DFT results

Calculations on Al2 Y1 (P6/mmm, no. 191) with HSE06 yield a theoretical band-gap energy of 0.00 eV. Experiment gives Al2 Y1 (Fd-3m) a band gap of 0 eV (a metal, no gap).

With HSE06, we obtain for Ba1 O6 Se2 Zn1 (P2_1/c, no. 14) a theoretical band-gap energy of 5.24 eV. Experimentally, Ba1 O6 Se2 Zn1 (phase not stated) has an optical gap of 3.8 eV (monoclinic).